Computed values

w-BN | r2SCAN+rVV10 | unit cell volume: 23.60 Å³ | number of atoms in the cell: 4 | volume per atom: 5.900 Å³
hexagonal Mn3Ni3Ga2 [#187] | r²SCAN | unit cell volume (8 atoms): 100.6 Å³
triclinic Hf4TeSe3 [#1] | r²SCAN | cell volume: 325.0 Å³ | number of formula units Z: 2 | volume per atom: 20.31 Å³
B1 YAs | PET-OMat-S (machine-learned potential) | unit cell volume (Z = 4): 198.2 Å³